DFT results

r²SCAN+rVV10 and r²SCAN run on Ca4Bi2O (I4/mmm) finished: dimensionless Fröhlich coupling strength for electrons = 0.963, polaron binding energy for electrons = 24 meV, m*_pol (electron) = 0.28 m0, hole Fröhlich coupling constant = 0.997, hole-polaron binding energy E_b = 25 meV, polaron-renormalised hole mass = 0.34 m0
DFT (LDA) run on LaAg2GeSi (I4mm) finished: density of states within about 0.2 eV of the Fermi energy = 0.266 states/eV per atom
DFT-r2SCAN run on Ba4UPu3O12 (C2/m) finished: computed E_gap with SO coupling = 0.00 eV
DFT-r2SCAN run on La3AsS6 (Cmc21, No. 36) finished: formation enthalpy = -1.91 eV atom⁻¹
r²SCAN+rVV10 shifted to the HSE06 gap run on C2H6BF4N5 (P-1) finished: refractive index at 50° from [001] at a wavelength of 589 nm = 1.40, refractive index at 589 nm for light polarized at 29° to b = 1.63, refractive index at 42° from [001] at a wavelength of 589 nm = 1.68
DFT-r2SCAN run on alpha-LiSiON finished: bulk modulus B_0 = 112 GPa
GLLB-SC run on WAlO4 (C2/m, No. 12), under biaxial strain of +2.4% in the (001) plane, other dimensions fixed (remark: doubtful) finished: conduction-band effective mass = 5.46 m0
r²SCAN with HSE06 band edges run on GaAl4P5 (Imm2, No. 44), P antisite on the Ga site finished: E_ZPL (hole capture, initial charge +1) = 1.24 eV, structural relaxation energy after a defect of charge +1 captures a hole = 0.24 eV, avg. phonon energy (h⁺ capture at q = +1) = 41 meV, lower limit of the Huang-Rhys parameter for hole capture at q = +1 = 5.8, ΔE_b (classical, nonradiative hole capture, q = +1) = 1.06 eV, emission peak energy for radiative hole capture in charge state +1 = 1.00 eV
DFT-r2SCAN run on NaAu(IO3)4 (P1, No. 1) finished: conduction-band effective mass = 4.90 m0
DFT-r2SCAN run on sodium tetrahydridoborate (P42/nmc, No. 137) finished: r.m.s. amplitude of thermal vibration of Na along the c-axis at T = 298 K = 0.148 Å, root mean square atomic displacement (Na, ⊥ c, 298 K) = 0.182 Å, r.m.s. amplitude of thermal vibration of B along the c-axis at T = 298 K = 0.145 Å, root mean square atomic displacement (B, ⊥ c, 298 K) = 0.149 Å, r.m.s. amplitude of thermal vibration of H along the c-axis at T = 298 K = 0.217 Å, root mean square atomic displacement (H, ⊥ c, 298 K) = 0.227 Å
DFT-HSE06 run on MgCdTe2 (P-4m2, No. 115) finished: electronic dielectric constant = 5.90, refractive index n = 2.43, birefringence δ = 0.012, optical reflectivity at photon energies below E_g = 0.174, electronic polarizability = 20.1 Å³ per formula unit
r²SCAN+U and HSE06 run on SrMn(SeO3)2 (P21/c, No. 14) finished: ε(0) = 6.9
r²SCAN with HSE06 band edges run on Ca3Al2O6 (I4/mmm), Al on Ca's site, site 2a at 0 0 0 finished: FWHM at 300 K of the luminescence from hole capture by a centre of charge 0 = 0.77 eV
r²SCAN+rVV10 run on La6P3TeSe2 (C2/m, No. 12) finished: density of states at the Fermi energy = 0.40 per eV per atom
DFT-r2SCAN run on (20-1) Sr9Cu2Zn4O14 surface (C2/m, No. 12), top layer half a layer of Sr, then SrZn, from the bulk band edges finished: CBM depth below vacuum = 0.76 eV
r²SCAN+rVV10 run on Li2AgLaBr6 (R3, No. 146) finished: minimum lithium–bromine bond distance d_min = 2.65 Å, minimum silver–bromine bond distance d_min = 2.77 Å, minimum lanthanum–bromine bond distance d_min = 2.91 Å
r²SCAN+DMFT at 600 K with a fixed double counting run on ScTi4Mn2 (R-3m), double counting: fixed, bands: r2scan, kelvin: 600 finished: magnetic-ion character at the poorer band edge in DMFT, set to 0 if gapless or if a wide band determines the gap = 0.00 %
PET-OMat-S+D3(BJ) (machine-learned potential) run on NbRuP (F-43m) finished: bulk modulus B_0 = 210 GPa
DFT-HSE06 run on gallium monophosphide, Na-for-Ga substitution, dopant: Na, 12.5% finished: computed width of the largest electronic gap close to E_F = 1.797 eV, computed occupied-unoccupied gap = 1.797 eV [experiment: undoped GaP (zincblende, F-43m): band gap = 2.3 eV (300 K)]
PET-OMat-S (machine-learned potential) run on Sn2Ge5Si (P3m1, No. 156), ε_[0001] = -1.5%, uniaxial finished: minimum optical phonon frequency ω_min at the Γ point (imaginary modes negative) = 37.39 cm-1
the RPA on a reaction (on r²SCAN's orbitals, with some energies from r²SCAN) run on Sc2CrS4 (I41/amd), reaction: anode_Li (remark: from its rivals) finished: V_avg (RPA, vs. Li, lower cutoff 0.05 V) = 0.76 V
DFT-r2SCAN run on YCoBN (P4/nmm, No. 129) finished: real part ε_1 of the complex permittivity for 633 nm light = 3.2, ε″(633 nm) = 12
DFT-r2SCAN run on GeSi2N4 (Fd-3m) finished: density = 5.01 g/cm³, ΔE vs. competing phases = 95 meV/atom, E_coh per atom = 5.44 eV atom⁻¹
r²SCAN+rVV10 with HSE06 band edges run on Rb2Hg3S4 (Ibam), interstitial Hg, in the growth that favours it most (remark: further charges may be stable) finished: E_form at the VBM (q = +2) = -1.05 eV, E_form at the VBM (q = 0) = 2.06 eV